Simulation summary

According to DFT-r2SCAN, the (In_{Sn} + N_{O}) complex in tetragonal rutile stannic oxide (remark: In_Sn–N_O(+4) may not be converged) has a (3+/4+) charge transition level above the VBM of 0.26 eV.
At the DFT-r2SCAN level, Hf2ZnAl2 [C2/m, monoclinic] shows an ε_2^inter(0.5 eV) of 61, an ε_2^inter(0.75 eV) of 37, an ε_2^inter(1 eV) of 27, an ε_2^inter(1.25 eV) of 25, an ε_2^inter(1.5 eV) of 21 and an ε_2^inter(2 eV) of 18.
At the r2SCAN+U level, LaMnO4 [P21/c, monoclinic] (at 300 K) shows a cubic anharmonic force as a percentage of the harmonic force at classical thermal displacements of 17, a 100 × τ_4ph⁻¹/τ_total⁻¹ for heat-carrying modes of 11 and a Wigner coherence term as a percentage of total κ_L of 18.
According to DFT-r2SCAN, GeP3 (germanium triphosphide) [Pmm2, orthorhombic] has a V_zz at the Ge nucleus of 5.31 ×10²¹ V/m², an EFG asymmetry parameter η at the Ge site of 0.19, an absolute value of the nuclear quadrupole coupling constant of germanium of 25.2 MHz and a highest-frequency Ge NQR line of 4.18 MHz.
At the r2SCAN+rVV10 level, GeP [R3m] (at 600 K) shows a lattice thermal conductivity κ_L of an individual 100 nm crystallite along the a axis of 17 W/mK, a lattice thermal conductivity along the b axis within a single 100 nm grain of 17 W/mK and a κ_L ∥ c (within one 100 nm grain) of 0.73 W/mK.
According to DFT-r2SCAN, CoRh6Pt5 [Immm, orthorhombic] has a Co-3d N(E_F) per eV per Co atom of 0.71, a Rh-4d N(E_F) per eV per Rh atom of 1.39 and a Pt-5d N(E_F) per eV per Pt atom of 0.92.
At the r2SCAN+rVV10 level, Na6MnTe4 [P63mc, hexagonal] shows a shear modulus μ of 8.5 GPa, a Young's modulus E of 22.6 GPa, a Poisson ratio of 0.33, a mass per unit volume of 3.54 g/cm³, a hydrostatic bulk modulus of 21.8 GPa and a universal anisotropy of 0.12.
According to r2SCAN+rVV10, ZrSnSe3S [Pmn21, orthorhombic] has a vertical distance between the top and bottom atoms of a layer of 3.13 Å, a single-layer strain on separation from the parent crystal of 0.0 %, a layer-to-layer distance in the crystal of 6.17 Å and a min. interlayer contact length of 3.75 Å.